Computed values

Task: estimate the r²SCAN+U+rVV10 result for LiMnRuBr6 (P-1).
Answer: theoretical density 4.78 g cm⁻³ and decomposition energy (negative if stable) 34 meV/atom

Q: What does r2SCAN give for Ca3Pd8Sn3 (Pm-3m, No. 221)?
A: The theoretical density is 7.42 g cm⁻³, the E_coh is 4.05 eV atom⁻¹ and the Fermi-level density of states is 0.48 per eV per atom.

Task: estimate the r2SCAN result for hcp silver (P63/mmc, No. 194) (+1% (0001) biaxial strain, out-of-plane dimension fixed).
Answer: density of states within about 0.2 eV of the Fermi energy 0.278 states/eV per atom, mean carrier speed at the Fermi energy 13.78 10⁵ m/s, direction-averaged Drude plasma frequency 9.145 eV, bare in-plane plasma frequency ωp,ab 9.121 eV, c-axis Drude plasma frequency 9.192 eV and direction-averaged resistivity scaling figure of merit (ρ0λ) 8.572 10⁻¹⁶ Ω m²
In the lab, unstrained Ag (Fm-3m) shows a plasma energy of 9.1 eV (Drude, interband term separate) and a plasma energy of 9.2 eV (Drude plasma energy). In the lab, unstrained Ag (phase not stated) shows a plasma energy of 9.01 eV (Drude fit to measurements, epsilon infinity taken as 1).

Task: estimate the LDA result for Li2HPO4 (dilithium hydrogen phosphate) (Pmn21, No. 31) (compare: mixture).
Answer: LDA equilibrium volume 9.17 A^3/atom and E_f (LDA) -2.381 eV atom⁻¹